r2SCAN + SOC predicts that C$_{14}$H$_{14}$Zr (#9) has a valence spin splitting of 0.00 meV and a conduction spin splitting of 12 meV. r2SCAN+rVV10 gives NbAg$_3$S$_4$ (#215) (remark: without LO-TO splitting) a highest zone-center phonon frequency of 386 cm-1. DFT (r2SCAN) predicts that CuRh$_2$Pd$_2$ (#63) (in the Ni$_2$Pd$_2$Cu lattice) has a mean distance to the nearest neighbour of 2.564 Å and a mean distance from the Rh site to its 12 nearest neighbours of 2.625 Å. DFT (r2SCAN) gives Co$_5$TaTi$_4$ (#123) a states at the Fermi level per eV per atom of its element (Ti 3d) of 0.80, a states at the Fermi level per eV per atom of its element (Ta 5d) of 0.88 and a states at the Fermi level per eV per atom of its element (Co 3d) of 0.22.